{"formula": "YHfCu4Al2 intermetallic", "sg": "No. 187", "xc": "SOGGA11", "volume of the conventional unit cell [Å³]": 138.4, "number of formula units Z": 1, "volume per atom [Å³]": 17.30}
{"formula": "Te4AsP3S2", "sg": "No. 8", "xc": "HSE06+D3(BJ)", "volume of the conventional unit cell (20 atoms) [Å³]": 461.1}
{"formula": "Sb2Se2BrCl", "sg": "Pm", "xc": "HSE06+D3", "volume of the conventional unit cell (6 atoms) [Å³]": 177.2}
{"formula": "InGa3Sb4", "sg": "Pmm2", "xc": "GGA-PBEsol", "volume of the conventional unit cell [Å³]": 240.4, "number of formula units Z": 1}
{"formula": "Ti9N8", "sg": "P-31m", "xc": "r²SCAN", "volume of the conventional unit cell [Å³]": 170.2, "number of atoms in the cell": 17}
{"formula": "TiNi5", "sg": "C2/m", "xc": "PET-OMat-S (machine-learned potential)", "volume of the conventional unit cell [Å³]": 136.9, "number of formula units Z": 2}
{"formula": "Au2Ga intermetallic", "sg": "No. 194", "xc": "MS-B86bl", "volume of the conventional unit cell [Å³]": 112.7, "number of atoms in the cell": 6}
{"formula": "ScTiIr intermetallic", "sg": "No. 189", "xc": "r²SCAN+SOC", "volume of the conventional unit cell [Å³]": 162.5, "number of atoms in the cell": 9}
{"formula": "Co2CuAl", "sg": "P4/mmm", "xc": "r²SCAN", "remark": "doubtful: it relaxed to a cell whose proportions differ from the given one's by over 8%", "volume of the conventional unit cell (Z = 1) [Å³]": 46.61}
{"formula": "zirconium titanium silicide (ZrTiSi3)", "sg": "No. 65", "xc": "GGA-PBEsol", "volume of the conventional unit cell (20 atoms) [Å³]": 334.9, "volume per atom [Å³]": 16.74}
{"formula": "Cs6I3Br2F", "sg": "C2/m", "xc": "r²SCAN+rVV10", "volume of the conventional unit cell [Å³]": 1118, "number of atoms in the cell": 24, "volume per atom [Å³]": 46.58}
{"formula": "gallium scandium nitride (GaSc5N6)", "sg": "No. 187", "xc": "GGA-PBEsol", "volume of the conventional unit cell [Å³]": 154.2, "number of atoms in the cell": 12}
{"formula": "Nb3Mo2Ru", "sg": "Cmmm", "xc": "r²SCAN", "volume of the conventional unit cell [Å³]": 393.2, "number of formula units Z": 4, "volume per atom [Å³]": 16.38}
{"formula": "Cs4Ge2ICl7", "sg": "No. 8", "xc": "r²SCAN+rVV10", "volume of the conventional unit cell (28 atoms) [Å³]": 1013}
{"formula": "hafnium tin oxide (Hf3SnO8)", "sg": "No. 215", "xc": "LDA", "volume of the conventional unit cell (12 atoms) [Å³]": 127.6}
{"formula": "cesium thallium indium chloride (Cs2TlInCl6)", "sg": "No. 123", "xc": "GGA-PBEsol", "volume of the conventional unit cell [Å³]": 322.7, "number of formula units Z": 1, "volume per atom [Å³]": 32.27}
{"formula": "Zr6GaP2", "sg": "P-62m", "xc": "r²SCAN+SOC", "volume of the conventional unit cell [Å³]": 174.3, "number of formula units Z": 1, "volume per atom [Å³]": 19.36}
{"formula": "Cs2Ca(TeO3)2", "sg": "No. 166", "xc": "r²SCAN", "volume of the conventional unit cell (hexagonal axes, Z = 3) [Å³]": 689.0}
{"formula": "Hf3SiO8", "sg": "No. 5", "xc": "r²SCAN", "volume of the conventional unit cell (Z = 2) [Å³]": 253.7}
{"formula": "RuSn2 intermetallic", "sg": "No. 140", "xc": "HSE06", "volume of the conventional unit cell [Å³]": 231.1, "number of atoms in the cell": 12}
{"formula": "AuAg2Pd intermetallic", "sg": "No. 187", "xc": "PET-OMat-S (machine-learned potential)", "volume of the conventional unit cell (4 atoms) [Å³]": 68.61, "volume per atom [Å³]": 17.15}
{"formula": "WC-type NbN", "xc": "PET-OMAD-S (machine-learned potential)", "volume of the conventional unit cell (2 atoms) [Å³]": 21.33}
{"formula": "MgS", "sg": "Pmmn", "xc": "r²SCAN", "volume of the conventional unit cell [Å³]": 291.1, "number of atoms in the cell": 12, "volume per atom [Å³]": 24.26}
{"formula": "D022 TiAl3", "sg": "No. 139", "xc": "GGA-PBE", "volume of the conventional unit cell (8 atoms) [Å³]": 127.4, "volume per atom [Å³]": 15.92}